PBE+D3(BJ) predicts that Ba3 Sb1 (space group Fm-3m, No. 225) has a unit cell volume of 627.0 Å³ and a number of atoms in the cell of 16.
PET-OMAD-S (machine-learned potential) predicts that ilmenite MgSnO₃ has a cell volume (hexagonal axes, 30 atoms) of 340.3 Å³.
r2SCAN predicts that C1 Si3 (space group Cmcm, No. 63) has a unit cell volume of 237.8 Å³, a number of formula units Z of 4 and a volume per atom of 14.86 Å³.
PBE predicts that Cl1 K1 O3 (space group R3m, No. 160) has a cell volume V (hexagonal axes, 15 atoms) of 274.8 Å³.
HSE06 predicts that K2SrIn (space group P4/mmm) has a conventional cell volume (4 atoms) of 205.1 Å³.
r2SCAN gives N2 Sn3 Sr9 (space group P-3m1, No. 164) a volume of the unit cell of 437.9 Å³ and a number of formula units Z of 1.
MACE-MPA-0 (machine-learned potential) gives Mg2 S4 Sn1 (space group Pnma, No. 62) a unit cell volume (28 atoms) of 621.7 Å³.
PET-MAD-S 1.6 (machine-learned potential) predicts that Cu1 P1 S3 (space group P-1, No. 2) has a unit-cell volume (Z = 4) of 447.6 Å³ and a volume per atom of 22.38 Å³.
LDA predicts that Cu4 Ni1 (space group I4/m, No. 87) has a unit cell volume (Z = 2) of 106.0 Å³ and a volume per atom of 10.60 Å³.
r²SCAN+U+rVV10 gives KCoBr4 (space group Fddd) a unit cell volume of 1680 Å³ and a number of formula units Z of 8.
HSE06+D3 gives NaZn2InTe4 (space group I-42m) a volume of the conventional unit cell of 502.1 Å³ and a number of atoms in the cell of 16.
r2SCAN predicts that As1 S1 Sc2 (space group R-3m, No. 166) has a cell volume (hexagonal axes) of 229.6 Å³ and a number of formula units Z of 3.